Simulation summary

Calculations on triclinic C14H12MnN2O4S [P-1, no. 2] with r2SCAN with spin–orbit coupling yield a magnetic anisotropy constant of 0.040 MJ/m³ and a magnetic anisotropy energy of 0.082 meV per magnetic atom.
Calculations on hexagonal SrCo2Ga [P6_3/mmc, no. 194] with r2SCAN meta-GGA (remark: metallic, and in good metals electrons carry most of the heat) yield a bulk over shear modulus of 2.53, a longitudinal sound speed of 4.47 km/s, a transverse sound speed of 2.27 km/s, a mean sound speed of 2.55 km/s, a Debye temperature of 278 K and a minimum lattice thermal conductivity of 0.67 W/(m K).
Calculations on Lu3BiO3 [C2/m] with r2SCAN with spin–orbit coupling (remark: The undoped crystal's own electrons and holes change the coefficient by 10 μV/K or more up to 10¹⁸ per cm³ at 300 K, up to 10¹⁹ at 600 K and up to 10²⁰ at 900 K, and the second set's often at heavier doping and lower temperature too. Those values hang on the gap, and on giving electrons and holes the same relaxation time. r2SCAN usually makes a gap too narrow. HSE06 gives these bands a gap of 0.48 eV) yield a undoped Seebeck coefficient (third, 300 K) of 218 μV/K, a undoped Seebeck coefficient (third, 600 K) of 90 μV/K and a undoped Seebeck coefficient (third, 900 K) of 19 μV/K.
Calculations on cubic Mo3Ga(100) on top of rock-salt NbN(100) with r2SCAN+rVV10 yield a work of separation of 2.84 J/m², a shortest distance across of 2.10 Å and a contact potential of 0.976 eV.
Calculations on rhombohedral BaIn2Br6 [R3, no. 146] with r2SCAN+rVV10 yield an electron mass (in the ab plane) of 0.77 m_e and an electron mass (along c) of 0.47 m_e.
Calculations on monoclinic Rb4P2Se9 [C2/c, no. 15] with HSE06 hybrid DFT yield a computed least direct gap of 2.38 eV and a computed band gap with spin-orbit coupling of 2.37 eV.
With r2SCAN meta-GGA, we obtain for orthorhombic Y3Ag2Sn [Cmmm, no. 65] a unscreened plasma energy of free electrons of 3.63 eV, a least unscreened plasma energy over polarisations of 3.47 eV, a lowest plasmon of 11.72 eV, a sunlight absorbed by an opaque piece of 48 %, a daylight through a 10 nm film of 31 % and a width of hyperbolic range of 0.00 eV.
With r2SCAN+rVV10, we obtain for the (10-14) surface of rhombohedral KScS2 [R-3m, no. 166] a surface semilocal electron affinity of 2.82 eV and a surface semilocal ionisation energy of 4.91 eV.